AlGaIn2N4 (Cm) was studied in PET-OMat-S+D3(BJ) (machine-learned potential), where its unit-cell volume equals 212.5 Å³ and its number of atoms in the cell equals 16.
Within DFT (LDA), C5NNb8 (Cmmm) is found to have a unit-cell volume of 338.7 Å³ and a number of formula units Z of 2.
F6Hg2Sn (R-3) was studied in hybrid DFT (HSE06), where its unit-cell volume (hexagonal axes) equals 519.2 Å³ and its number of formula units Z equals 3.
Within DFT (r2SCAN), Nb3W5 (Im-3m) is found to have a unit-cell volume (Z = 2) of 264.5 Å³.
ClCu3K2O2 (R-3m) was studied in r²SCAN+rVV10, where its unit-cell volume (hexagonal axes, Z = 3) equals 432.5 Å³.
Within PBE+D4, K (Im-3m) is found to have a unit-cell volume (2 atoms) of 141.2 Å³.
AsClHg3S4 (P63mc) was studied in hybrid DFT (HSE06), where its unit-cell volume (18 atoms) equals 466.6 Å³.
γ-MoC (P-6m2) was studied in DFT (PBEsol), where its unit-cell volume (Z = 1) equals 20.32 Å³ and its volume per atom equals 10.16 Å³.
Within r²SCAN+U, FeGe2Mg3O8 (Pmc21) is found to have a unit-cell volume (28 atoms) of 310.2 Å³ and a volume per atom of 11.08 Å³.
Ba2SrHf3O9 (P4/mmm) was studied in DFT (r2SCAN), where its unit-cell volume (15 atoms) equals 213.5 Å³.
ordered In0.5Al0.5N (P3m1) was studied in PW91, where its unit-cell volume equals 52.81 Å³ and its number of atoms in the cell equals 4.
ordered Ba0.5Ca0.5Te (P4/mmm) was studied in DFT (r2SCAN), where its unit-cell volume equals 155.4 Å³ and its number of atoms in the cell equals 4.
Ge (C2/m) was studied in DFT (PBEsol), where its unit-cell volume equals 382.4 Å³ and its number of atoms in the cell equals 16.
Within DFT (LDA), At6H3LaSc2 (Cm) is found to have a unit-cell volume of 628.1 Å³ and a number of atoms in the cell of 24.
Within r²SCAN+U, Ba2Cu2Eu3Mn2O12 (I4/mmm) is found to have a unit-cell volume (42 atoms) of 531.3 Å³.
Within DFT (PBE), N2TaTi (P4/mmm) is found to have a unit-cell volume of 40.87 Å³, a number of formula units Z of 1 and a volume per atom of 10.22 Å³.
Hf2Ir6Sc3Zr (C2/m) was studied in DFT (PBEsol), where its unit-cell volume equals 401.3 Å³ and its number of atoms in the cell equals 24.
Within DFT (LDA), rock-salt CaTe is found to have a unit-cell volume (Z = 4) of 240.8 Å³ and a volume per atom of 30.10 Å³.
Ag2BaGeSTe3 (P1) was studied in r²SCAN+rVV10, where its unit-cell volume equals 238.6 Å³, its number of formula units Z equals 1 and its volume per atom equals 29.83 Å³.
Within DFT (PBEsol), Ti3Fe5RuSi3 (Imm2) is found to have a unit-cell volume (24 atoms) of 276.0 Å³.
Within DFT (r2SCAN), ordered W0.25Mo0.75 (P4/mmm) is found to have a unit-cell volume of 62.76 Å³ and a number of atoms in the cell of 4.
beta-Al2Ca3N4 was studied in PET-OMat-S (machine-learned potential), where its unit-cell volume equals 488.0 Å³ and its number of formula units Z equals 4.
Within DFT (r2SCAN), In3Mg2Sc (P-1) is found to have a unit-cell volume (Z = 2) of 273.2 Å³.
Within hybrid DFT (HSE06), Cl2HfS4Tl2Zr (Pm) is found to have a unit-cell volume of 273.1 Å³ and a number of formula units Z of 1.
O4SZn (C2221) was studied in DFT (PBE), where its unit-cell volume (Z = 4) equals 369.8 Å³.
Co2Ge2Nb (I4/mmm) was studied in DFT (r2SCAN), where its unit-cell volume equals 136.9 Å³, its number of atoms in the cell equals 10 and its volume per atom equals 13.69 Å³.
Within SevenNet-l3i5 (machine-learned potential), MgSSeZn (P3m1) is found to have a unit-cell volume of 281.4 Å³, a number of formula units Z of 3 and a volume per atom of 23.45 Å³.
Within DFT (PBE), AsFe6Ga (P4/mmm) is found to have a unit-cell volume (8 atoms) of 94.48 Å³ and a volume per atom of 11.81 Å³.
Within DFT (r2SCAN), Br4Cl2Cs2Te (I4/mmm) is found to have a unit-cell volume (Z = 2) of 648.7 Å³ and a volume per atom of 36.04 Å³.
Ga4InN4Sb (R3m) was studied in DFT (PBEsol), where its unit-cell volume (hexagonal axes, Z = 3) equals 439.3 Å³.
Within DFT (r2SCAN), Pb3SnSe4 (P4/mmm) is found to have a unit-cell volume of 231.8 Å³ and a number of formula units Z of 1.
ZrTiO4 (I-4m2) was studied in DFT (PBE), where its unit-cell volume equals 156.9 Å³, its number of atoms in the cell equals 12 and its volume per atom equals 13.07 Å³.